{"formula": "Cs2S2O8", "sg": "No. 14", "xc": "r2SCAN", "O a-axis RMS displacement at 298 K [Å]": 0.190, "square root of the b-axis mean-square displacement of O at 298 K [Å]": 0.207, "u_rms of O along c at 298 K [Å]": 0.188}
{"formula": "La2MnVO6", "sg": "P21/c", "xc": "r2SCAN+U", "V a-axis RMS displacement at 298 K [Å]": 0.067, "square root of the b-axis mean-square displacement of V at 298 K [Å]": 0.073, "u_rms of V along c at 298 K [Å]": 0.066, "O a-axis RMS displacement at 298 K [Å]": 0.090, "square root of the b-axis mean-square displacement of O at 298 K [Å]": 0.095, "u_rms of O along c at 298 K [Å]": 0.092}
{"formula": "LiInP2O7", "sg": "P21", "xc": "r2SCAN", "Li a-axis RMS displacement at 298 K [Å]": 0.130, "square root of the b-axis mean-square displacement of Li at 298 K [Å]": 0.113, "u_rms of Li along c at 298 K [Å]": 0.129, "In a-axis RMS displacement at 298 K [Å]": 0.077, "square root of the b-axis mean-square displacement of In at 298 K [Å]": 0.071, "u_rms of In along c at 298 K [Å]": 0.077}
{"formula": "ErBi2O4Br", "sg": "P4/mmm", "xc": "r2SCAN", "u_rms of Br along c at 298 K [Å]": 0.129, "Br RMS displacement ⊥ c at 298 K [Å]": 0.115}
{"formula": "Na2Gd2MgSi4O12F2", "sg": "No. 14", "xc": "r2SCAN", "O a-axis RMS displacement at 298 K [Å]": 0.086, "square root of the b-axis mean-square displacement of O at 298 K [Å]": 0.090, "u_rms of O along c at 298 K [Å]": 0.090, "F a-axis RMS displacement at 298 K [Å]": 0.082, "square root of the b-axis mean-square displacement of F at 298 K [Å]": 0.093, "u_rms of F along c at 298 K [Å]": 0.088}
{"formula": "CuCd2(PO4)2", "sg": "No. 2", "xc": "r2SCAN", "P a-axis RMS displacement at 298 K [Å]": 0.078, "square root of the b-axis mean-square displacement of P at 298 K [Å]": 0.079, "u_rms of P along c at 298 K [Å]": 0.081, "O a-axis RMS displacement at 298 K [Å]": 0.103, "square root of the b-axis mean-square displacement of O at 298 K [Å]": 0.100, "u_rms of O along c at 298 K [Å]": 0.108}
{"formula": "CsIOF4", "sg": "No. 62", "xc": "r2SCAN", "Cs a-axis RMS displacement at 298 K [Å]": 0.193, "square root of the b-axis mean-square displacement of Cs at 298 K [Å]": 0.178, "u_rms of Cs along c at 298 K [Å]": 0.173, "I a-axis RMS displacement at 298 K [Å]": 0.161, "u_rms of I along c at 298 K [Å]": 0.164}
{"formula": "monoclinic Cu2GeS3", "sg": "No. 9", "xc": "r2SCAN", "S a-axis RMS displacement at 298 K [Å]": 0.091, "square root of the b-axis mean-square displacement of S at 298 K [Å]": 0.090, "u_rms of S along c at 298 K [Å]": 0.095}
{"formula": "Pd3P2S8", "sg": "No. 164", "xc": "r2SCAN+rVV10", "u_rms of Pd along c at 298 K [Å]": 0.114, "Pd RMS displacement ⊥ c at 298 K [Å]": 0.114, "u_rms of P along c at 298 K [Å]": 0.104, "P RMS displacement ⊥ c at 298 K [Å]": 0.124, "u_rms of S along c at 298 K [Å]": 0.122, "S RMS displacement ⊥ c at 298 K [Å]": 0.137}
{"formula": "ScZr3F15", "sg": "No. 167", "xc": "r2SCAN", "u_rms of Sc along c at 298 K [Å]": 0.076, "Sc RMS displacement ⊥ c at 298 K [Å]": 0.066, "u_rms of Zr along c at 298 K [Å]": 0.056, "Zr RMS displacement ⊥ c at 298 K [Å]": 0.063, "u_rms of F along c at 298 K [Å]": 0.103, "F RMS displacement ⊥ c at 298 K [Å]": 0.108}
{"formula": "BaLa2RuO7", "sg": "No. 14", "xc": "r2SCAN", "Ba a-axis RMS displacement at 298 K [Å]": 0.087, "square root of the b-axis mean-square displacement of Ba at 298 K [Å]": 0.095, "u_rms of Ba along c at 298 K [Å]": 0.086, "La a-axis RMS displacement at 298 K [Å]": 0.078, "square root of the b-axis mean-square displacement of La at 298 K [Å]": 0.076, "u_rms of La along c at 298 K [Å]": 0.072}
{"formula": "Zn2AuGaTe4", "sg": "I-42m", "xc": "r2SCAN+rVV10", "u_rms of Te along c at 298 K [Å]": 0.112, "Te RMS displacement ⊥ c at 298 K [Å]": 0.110}
{"formula": "YBiNi2O6", "sg": "No. 146", "xc": "r2SCAN+U", "u_rms of O along c at 298 K [Å]": 0.082, "O RMS displacement ⊥ c at 298 K [Å]": 0.076}
{"formula": "HfSeS", "sg": "No. 11", "xc": "r2SCAN+rVV10", "Hf a-axis RMS displacement at 298 K [Å]": 0.080, "square root of the b-axis mean-square displacement of Hf at 298 K [Å]": 0.077, "u_rms of Hf along c at 298 K [Å]": 0.114, "Se a-axis RMS displacement at 298 K [Å]": 0.088, "square root of the b-axis mean-square displacement of Se at 298 K [Å]": 0.083, "u_rms of Se along c at 298 K [Å]": 0.091}
{"formula": "ThHTeI", "sg": "No. 160", "xc": "r2SCAN+rVV10", "u_rms of I along c at 298 K [Å]": 0.107, "I RMS displacement ⊥ c at 298 K [Å]": 0.111}
{"formula": "ScMo2O7F", "sg": "No. 13", "xc": "r2SCAN", "O a-axis RMS displacement at 298 K [Å]": 0.106, "square root of the b-axis mean-square displacement of O at 298 K [Å]": 0.091, "u_rms of O along c at 298 K [Å]": 0.086, "F a-axis RMS displacement at 298 K [Å]": 0.068, "square root of the b-axis mean-square displacement of F at 298 K [Å]": 0.134, "u_rms of F along c at 298 K [Å]": 0.133}
{"formula": "BaGe2", "sg": "No. 62", "xc": "r2SCAN", "Ba a-axis RMS displacement at 298 K [Å]": 0.122, "square root of the b-axis mean-square displacement of Ba at 298 K [Å]": 0.115, "u_rms of Ba along c at 298 K [Å]": 0.116, "Ge a-axis RMS displacement at 298 K [Å]": 0.125, "square root of the b-axis mean-square displacement of Ge at 298 K [Å]": 0.124, "u_rms of Ge along c at 298 K [Å]": 0.121}
{"formula": "Ni2MnPtO8", "sg": "No. 10", "xc": "r2SCAN+U", "Ni a-axis RMS displacement at 298 K [Å]": 0.061, "square root of the b-axis mean-square displacement of Ni at 298 K [Å]": 0.051, "u_rms of Ni along c at 298 K [Å]": 0.060, "Mn a-axis RMS displacement at 298 K [Å]": 0.065, "square root of the b-axis mean-square displacement of Mn at 298 K [Å]": 0.054, "u_rms of Mn along c at 298 K [Å]": 0.069}
{"formula": "Ca4BiAsO", "sg": "I4mm", "xc": "r2SCAN", "u_rms of O along c at 298 K [Å]": 0.108, "O RMS displacement ⊥ c at 298 K [Å]": 0.080}
{"formula": "LaAl4", "sg": "No. 139", "xc": "r2SCAN", "u_rms of La along c at 298 K [Å]": 0.102, "La RMS displacement ⊥ c at 298 K [Å]": 0.090, "u_rms of Al along c at 298 K [Å]": 0.099, "Al RMS displacement ⊥ c at 298 K [Å]": 0.105}
{"formula": "ordered ZnTe0.5Se0.5", "sg": "No. 160", "xc": "r2SCAN+rVV10", "u_rms of Zn along c at 298 K [Å]": 0.117, "Zn RMS displacement ⊥ c at 298 K [Å]": 0.120, "u_rms of Te along c at 298 K [Å]": 0.101, "Te RMS displacement ⊥ c at 298 K [Å]": 0.104, "u_rms of Se along c at 298 K [Å]": 0.101, "Se RMS displacement ⊥ c at 298 K [Å]": 0.101}
{"formula": "MgZr(BO3)2", "sg": "No. 148", "xc": "r2SCAN", "u_rms of Mg along c at 298 K [Å]": 0.076, "Mg RMS displacement ⊥ c at 298 K [Å]": 0.073, "u_rms of Zr along c at 298 K [Å]": 0.063, "Zr RMS displacement ⊥ c at 298 K [Å]": 0.065, "u_rms of B along c at 298 K [Å]": 0.075, "B RMS displacement ⊥ c at 298 K [Å]": 0.065}
{"formula": "ZrSeS", "sg": "No. 11", "xc": "r2SCAN+rVV10", "S a-axis RMS displacement at 298 K [Å]": 0.092, "square root of the b-axis mean-square displacement of S at 298 K [Å]": 0.084, "u_rms of S along c at 298 K [Å]": 0.097}
{"formula": "Ba2MgF6", "sg": "No. 164", "xc": "r2SCAN", "u_rms of Ba along c at 298 K [Å]": 0.083, "Ba RMS displacement ⊥ c at 298 K [Å]": 0.089, "u_rms of Mg along c at 298 K [Å]": 0.094, "Mg RMS displacement ⊥ c at 298 K [Å]": 0.077, "u_rms of F along c at 298 K [Å]": 0.107, "F RMS displacement ⊥ c at 298 K [Å]": 0.115}
{"formula": "ZnGaCrO4", "sg": "No. 74", "xc": "r2SCAN+U", "Zn a-axis RMS displacement at 298 K [Å]": 0.070, "square root of the b-axis mean-square displacement of Zn at 298 K [Å]": 0.069, "u_rms of Zn along c at 298 K [Å]": 0.069, "Ga a-axis RMS displacement at 298 K [Å]": 0.058, "square root of the b-axis mean-square displacement of Ga at 298 K [Å]": 0.065, "u_rms of Ga along c at 298 K [Å]": 0.061}
{"formula": "Ba2ZnGeO", "sg": "No. 11", "xc": "r2SCAN+rVV10", "Ba a-axis RMS displacement at 298 K [Å]": 0.100, "square root of the b-axis mean-square displacement of Ba at 298 K [Å]": 0.114, "u_rms of Ba along c at 298 K [Å]": 0.108, "Zn a-axis RMS displacement at 298 K [Å]": 0.096, "square root of the b-axis mean-square displacement of Zn at 298 K [Å]": 0.096, "u_rms of Zn along c at 298 K [Å]": 0.113}
{"formula": "AgGaSiSe4", "sg": "No. 82", "xc": "r2SCAN+rVV10", "u_rms of Se along c at 298 K [Å]": 0.125, "Se RMS displacement ⊥ c at 298 K [Å]": 0.112}
{"formula": "La3Fe2O10", "sg": "C2/m", "xc": "r2SCAN+U", "La a-axis RMS displacement at 298 K [Å]": 0.097, "square root of the b-axis mean-square displacement of La at 298 K [Å]": 0.082, "u_rms of La along c at 298 K [Å]": 0.087, "Fe a-axis RMS displacement at 298 K [Å]": 0.068, "square root of the b-axis mean-square displacement of Fe at 298 K [Å]": 0.069, "u_rms of Fe along c at 298 K [Å]": 0.073}
{"formula": "CrSiTe3", "sg": "No. 148", "xc": "r2SCAN+rVV10", "u_rms of Cr along c at 298 K [Å]": 0.122, "Cr RMS displacement ⊥ c at 298 K [Å]": 0.088, "u_rms of Si along c at 298 K [Å]": 0.129, "Si RMS displacement ⊥ c at 298 K [Å]": 0.092, "u_rms of Te along c at 298 K [Å]": 0.122, "Te RMS displacement ⊥ c at 298 K [Å]": 0.095}
{"formula": "Ba2Cu2ThSe5", "sg": "No. 12", "xc": "r2SCAN+rVV10", "Th a-axis RMS displacement at 298 K [Å]": 0.093, "square root of the b-axis mean-square displacement of Th at 298 K [Å]": 0.076, "u_rms of Th along c at 298 K [Å]": 0.085, "Se a-axis RMS displacement at 298 K [Å]": 0.100, "square root of the b-axis mean-square displacement of Se at 298 K [Å]": 0.095, "u_rms of Se along c at 298 K [Å]": 0.098}
{"formula": "MnTaO4", "sg": "No. 2", "xc": "r2SCAN+U", "Mn a-axis RMS displacement at 298 K [Å]": 0.066, "square root of the b-axis mean-square displacement of Mn at 298 K [Å]": 0.060, "u_rms of Mn along c at 298 K [Å]": 0.071, "Ta a-axis RMS displacement at 298 K [Å]": 0.061, "square root of the b-axis mean-square displacement of Ta at 298 K [Å]": 0.056, "u_rms of Ta along c at 298 K [Å]": 0.060}